Simulation summary

Q: What does r2SCAN meta-GGA give for a (0001)-oriented surface of hexagonal CrSi₂ (terminated by CrSi₂ over CrSi₂)?
A: The outward displacement of the outermost Cr atoms relative to the slab centre is -0.17 angstrom and the outward displacement of the outermost Si atoms relative to the slab centre is 0.05 angstrom.

Q: What does DFT-LDA give for Pd₉InSb₂ (P-3m1)?
A: The V/N is 15.5 Å³ per atom.

Task: estimate the HSE06 hybrid DFT result for Cl on S's site in Pt2SnS6 (C2/m) (site 4i at 0.33 0 0.9) (remark: further charges may be stable).
Answer: (+/0) CTL above the VBM 1.35 eV and (+/0) CTL below the CBM 0.57 eV

Q: What does r2SCAN meta-GGA give for Tl₅Br₄I (C2/m)?
A: The calculated band gap is 2.49 eV.

Task: estimate the r2SCAN + SOC result for Mo₃Cr₄ (I4/mmm).
Answer: magnetic anisotropy energy (MAE) -0.034 meV per magnetic atom

Task: estimate the HSE06 hybrid DFT result for stannite-type CuZn₂GaSe₄ (temperature: 300).
Answer: lattice contribution to the thermal conductivity at 300 K, maximum over all directions (Boltzmann transport, HSE06) 9.21 W/(m K), average lattice thermal conductivity without isotope scattering at 300 K from the Boltzmann transport equation using HSE06 8.64 W/(m K), τ_4ph⁻¹/τ_tot⁻¹ for heat-carrying phonons at T = 300 K (HSE06, Boltzmann equation) 13.0 %, phonon mean free path at 50% cumulative lattice thermal conductivity at 300 K (BTE, HSE06) 134.3 nm, κ_L along a at 300 K (HSE06, BTE) 8.16 W/(m K) and κ_L along b at 300 K (BTE, HSE06) 8.16 W/(m K)

Task: estimate the r2SCAN meta-GGA result for CuZn2IrO6 (P21/c).
Answer: m_e* at 14° from the (100) plane normal 2.1 mₑ, effective electron mass at 14° to the c direction 5.9 mₑ and electron effective mass along the b axis 6.8 mₑ

Q: What does r2SCAN meta-GGA give for PbLaO₂Cl (P2₁/m)?
A: The La 4f orbital occupancy per atom is 0.2, the lanthanum 4f band centre (filled states only, valence band top at zero) is -1.71 eV, the O 2p orbital occupancy per atom is 4.8, the oxygen 2p band centre (filled states only, valence band top at zero) is -1.88 eV, the Cl 3p orbital occupancy per atom is 5.5 and the chlorine 3p band centre (filled states only, valence band top at zero) is -2.69 eV.

Q: What does rev-vdW-DF2 give for cubic RbBH₄ (F-43m)?
A: The polycrystalline shear modulus G is 8.58 GPa, the polycrystalline Young's modulus E is 21.6 GPa, the ν_iso is 0.256, the elastic stiffness constant C11 is 37.1 GPa, the elastic stiffness constant C12 is 3.6 GPa and the elastic stiffness constant C13 is 3.6 GPa.

Task: estimate the r2SCAN meta-GGA result for LiSr3As2H (Pnma) (at 600 K).
Answer: κ_lat 1.2 W/(m K), isotopically pure lattice thermal conductivity 1.2 W/(m K), lattice thermal conductivity of a polycrystal with 100 nm grains 1.0 W/(m K), phonon thermal diffusivity D_ph 0.73 mm²/s, volumetric heat capacity at constant volume 1.62 MJ/(m³ K) and heat-capacity-weighted relative anharmonic linewidth (% of phonon frequency) 5.0

Q: What does r2SCAN meta-GGA give for La₄Si₇ (C2/m)?
A: The worst-axis resistivity scaling figure of merit ρ_0 × λ is 46.9 ×10⁻¹⁶ Ω m².

Task: estimate the r2SCAN meta-GGA result for AgGaSeS (Cc).
Answer: formation energy relative to the convex hull 3 meV per atom, cohesive energy 3.38 eV per atom and mass density 5.19 g/cm^3

Q: What does r2SCAN meta-GGA give for HfNi₂B₄ (Immm)?
A: The average volume of hafnium atoms by Bader partitioning is 10.5 Å^3, the average volume of nickel atoms by Bader partitioning is 10.1 Å^3 and the average volume of boron atoms by Bader partitioning is 7.9 Å^3.

Task: estimate the DFT (PBEsol) result for a (113)-oriented surface of Sc₂CoGa₂Al₁₀ (P4/mmm) (spin polarisation off).
Answer: surface energy σ 1.39 J m-2

Task: estimate the HSE06 hybrid DFT result for MgMn₃I₈ (R-3m).
Answer: max abs(m) in Mn atomic spheres 4.63 μ_B

Task: estimate the r2SCAN meta-GGA result for Hg₃HfSe₂Br₆ (P2₁/c).
Answer: electron effective mass 0.48 mₑ

Q: What does r2SCAN meta-GGA give for Cu₂MgF₆ (Pnnm)?
A: The average frequency weighted by the Cu partial VDOS is 209 cm-1, the average frequency weighted by the Mg partial VDOS is 339 cm-1 and the average frequency weighted by the F partial VDOS is 300 cm-1.

Q: What does r2SCAN+rVV10 give for RuAl(110) on BeO(10−10) (wurtzite structure) (remark: this method failed a lab check: a work of adhesion's change between two substrates)?
A: The work of separation W_sep is 0.93 J m-2, the work of adhesion (capped at twice the metal surface energy) is 0.93 J m-2 and the Young contact angle θ_Y is 131 degrees.

Task: estimate the HSE06 + SOC result for hole transport in C₈H₈O₄Zn (P-1) (remark: The holes are so heavy that they may hop rather than move in bands, which the calculation assumes).
Answer: Seebeck coefficient at 300 K and a carrier concentration of 1e+18 cm⁻³ 717 uV/K, Seebeck coefficient at 300 K and a carrier concentration of 1e+19 cm⁻³ 518 uV/K, Seebeck coefficient at 300 K and a carrier concentration of 1e+20 cm⁻³ 320 uV/K and Seebeck coefficient at 300 K and a carrier concentration of 1e+21 cm⁻³ 119 uV/K

Task: estimate the PBEsol+DMFT at 600 K with a fixed double counting result for Fe₆NiPt (Fm-3m) (double counting: fixed, bands: pbesol, kelvin: 600).
Answer: magnetic-ion character at the poorer band edge in DMFT, set to 0 if gapless or if a wide band determines the gap 0.00 % and DMFT lasting moment m averaged over the Fe sites 2.04 μ_B

Q: What does r2SCAN meta-GGA give for Ca2Rh5InB2 (P4/mbm)?
A: The absorptive part of the interband relative permittivity at 3 eV is 11 and the absorptive part of the interband relative permittivity at 5 eV is 7.4.

Task: estimate the r2SCAN meta-GGA result for HfMoSn₄ (I4/mcm).
Answer: absolute value of the nuclear quadrupole coupling constant of molybdenum 1.47 MHz, highest-frequency Mo NQR line 0.442 MHz, V_zz(Sn) -18.0 ×10²¹ V/m² and EFG asymmetry parameter η at the Sn site 0.35

Q: What does r2SCAN+DMFT at 600 K with a fixed double counting give for Na₂CoN (P-3m1) (double counting: fixed, bands: r2scan, kelvin: 600)?
A: The magnetic-ion character at the poorer band edge in DMFT, set to 0 if gapless or if a wide band determines the gap is 0.00 %.

Task: estimate the r2SCAN meta-GGA result for Ba₁₂Sr₃Ca (P4/mmm).
Answer: incompressibility 10 GPa